Calculated properties

Cd2Ge3O8 (C2/m, monoclinic) by CHGNet 0.3.0 (machine-learned potential) => unit cell volume 310.0 Å³, number of formula units Z 2
Ca2Ir3Si (R-3m, rhombohedral) by LDA => unit cell volume (hexagonal axes) 297.5 Å³, number of formula units Z 3
IrMo (R-3m, rhombohedral) by SevenNet-0 (machine-learned potential) => unit cell volume (hexagonal axes, Z = 3) 90.68 Å³, volume per atom 15.11 Å³
RuSc4Zn (P4/mmm, tetragonal) by PBEsol => unit cell volume 117.8 Å³, number of atoms in the cell 6
ordered Ba0.25Sr0.75AgAs0.5Sb0.5 (Cm, monoclinic) by PBEsol => unit cell volume 637.5 Å³, number of atoms in the cell 24
Be15PtSe16 (C2/m, monoclinic) by r2SCANh => unit cell volume 1080 Å³, number of atoms in the cell 64, volume per atom 16.88 Å³
O6SiSn2Zr (Amm2, orthorhombic) by PBE => unit cell volume 276.1 Å³, number of atoms in the cell 20
AgAu3In2Sn3 (P3m1, trigonal) by PBEsol => unit cell volume (9 atoms) 208.3 Å³
HfSi3C4 (R3m) by r2SCAN => unit cell volume (hexagonal axes) 279.9 Å³, number of formula units Z 3, volume per atom 11.66 Å³
Au8Mg (C2/m, monoclinic) by r2SCAN => unit cell volume 630.4 Å³, number of formula units Z 4
3C-CSi (F-43m, cubic) by PBE => unit cell volume (8 atoms) 83.99 Å³, volume per atom 10.50 Å³
AlInSr2 (Cm, monoclinic) by PBEsol => unit cell volume 300.3 Å³, number of formula units Z 2
Co2HfSi2 (I4/mmm, tetragonal) by PBEsol => unit cell volume (Z = 2) 129.5 Å³
AgCu2In (F-43m, cubic) by PBEsol => unit cell volume 242.5 Å³, number of formula units Z 4
Cd3SSe2 (F222, orthorhombic) by Stillinger-Weber (force field) => unit cell volume 641.0 Å³, number of formula units Z 4, volume per atom 26.71 Å³
CSi2 (C2/m) by PBEsol => unit cell volume 157.6 Å³, number of atoms in the cell 12, volume per atom 13.13 Å³
Ga2InSc6 (Immm, orthorhombic) by r2SCAN => unit cell volume 799.2 Å³, number of formula units Z 4
AgTiZr2 (Cmmm, orthorhombic) by HSE06 => unit cell volume (Z = 2) 161.3 Å³, volume per atom 20.17 Å³
BPt4 (R-3m, rhombohedral) by PBEsol => unit cell volume (hexagonal axes) 416.5 Å³, number of formula units Z 6, volume per atom 13.88 Å³
ordered Al0.5Ga0.5N (Pmma, orthorhombic) by rev-vdW-DF2 => unit cell volume 124.4 Å³, number of atoms in the cell 8, volume per atom 15.54 Å³
BiKNb2O6 (Pmm2, orthorhombic) by MACE-MPA-0 (machine-learned potential) => unit cell volume 139.0 Å³, number of formula units Z 1
BBe2F2KO3 (R32, rhombohedral) by PBEsol => unit cell volume (hexagonal axes, 27 atoms) 319.9 Å³
Al5O12Y3 garnet by SCAN => unit cell volume 1723 Å³, number of formula units Z 8, volume per atom 10.77 Å³
Zn2Al3GaO8 (R-3m) by r2SCAN+D4 => unit cell volume (hexagonal axes) 401.8 Å³, number of formula units Z 3, volume per atom 9.566 Å³